{"compound": "Ho6Co2Al(101) surface", "space_group": "No. 71", "system": "Co-terminated, with Ho beneath", "method": "DFT (r2SCAN)", "work function [eV]": 3.32}
{"compound": "Na2CdPbO4", "space_group": "No. 121", "method": "TASK", "mean electron effective mass [electron masses]": 0.48}
{"compound": "KAuF4", "space_group": "No. 140", "system": "conduction electrons", "method": "r2SCAN+SOC", "highest power factor over relaxation time (300 K) [×10¹⁰ W/(m K² s)]": 12, "highest power factor over relaxation time (600 K) [×10¹⁰ W/(m K² s)]": 12, "highest power factor over relaxation time (900 K) [×10¹⁰ W/(m K² s)]": 10}
{"compound": "C6H6Se6", "space_group": "P21/c", "method": "r2SCAN+D3(BJ)", "volume [Å³ per atom]": 15.2}
{"compound": "ZrRuIn5", "space_group": "No. 123", "method": "DFT (r2SCAN)", "absorption of a small sphere in water (400 to 700 nm) [μm²/μm³]": 13, "absorption of a small sphere in water (700 to 1350 nm) [μm²/μm³]": 6.8}
{"compound": "Rb2TlBr3", "space_group": "Immm", "method": "DFT (r2SCAN)", "remark": "doubtful", "hole mass (harmonic mean over directions) [m_e]": 1.139}
{"compound": "ScTiGa4", "space_group": "No. 119", "method": "DFT (r2SCAN)", "density [g/cm³]": 6.24, "energy above competing phases [meV/atom]": 34, "cohesive energy [eV/atom]": 3.86, "states at Fermi level [per eV per atom]": 0.38}
{"compound": "V2AlC MAX phase", "system": "isolated Sn impurity", "method": "DFT (r2SCAN)", "remark": "it replaces Al; with a chemical potential of -0.67 eV for the replaced atom", "heat of solution from its element [eV]": 0.05}
{"compound": "Ba3CaGe2", "space_group": "No. 72", "system": "conduction electrons", "method": "HSE06+SOC", "Seebeck coefficient at 300 K (doping 1e+18 per cm³) [μV/K]": -334, "Seebeck coefficient at 300 K (doping 1e+19 per cm³) [μV/K]": -156, "Seebeck coefficient at 300 K (doping 1e+20 per cm³) [μV/K]": -46}
{"compound": "Pd3AuBi", "space_group": "No. 11", "method": "DFT (r2SCAN)", "interband ε2 (0.5 eV)": 75, "interband ε2 (0.75 eV)": 59, "interband ε2 (1 eV)": 45, "interband ε2 (1.25 eV)": 33, "interband ε2 (1.5 eV)": 25, "interband ε2 (2 eV)": 19}
{"compound": "VMo2Si3C6", "space_group": "No. 156", "system": "uniaxial strain ∥ [1-100]: +3%, transverse dimensions constant", "method": "hybrid DFT (HSE06)", "calculated band gap [eV]": 0.00}
{"compound": "Pd9Ni2Se", "space_group": "P4/mmm", "system": "on the lattice of Pd9Ni2Te", "method": "DFT (PBEsol)", "density of states within about 0.4 eV of the Fermi level [states/eV per atom]": 1.472, "spin polarisation near the Fermi level [%]": -32.68, "largest spin moment on one atom [μB]": 0.822}
{"compound": "Sr2Au4Zn3Sn", "space_group": "P-4m2", "method": "DFT (r2SCAN)", "unscreened plasma energy of free electrons [eV]": 4.58, "least unscreened plasma energy over polarisations [eV]": 3.41, "lowest plasmon [eV]": 9.74, "plasmonic quality −ε1/ε2 at 633 nm": 0.77, "sunlight absorbed by an opaque piece [%]": 28, "daylight through a 10 nm film [%]": 25}
{"compound": "Y2Ni4Ge3Si", "space_group": "No. 115", "method": "DFT (r2SCAN)", "bulk modulus [GPa]": 139}
{"compound": "Ni5Al2", "space_group": "No. 66", "method": "DFT (r2SCAN)", "interband ε2 (3 eV)": 9.3, "interband ε2 (5 eV)": 10}
{"compound": "Ru5CoNi2", "space_group": "No. 139", "system": "under an applied pressure of 8 GPa", "method": "PET-OMat-S (machine-learned potential)", "volume [Å³ per atom]": 12.4}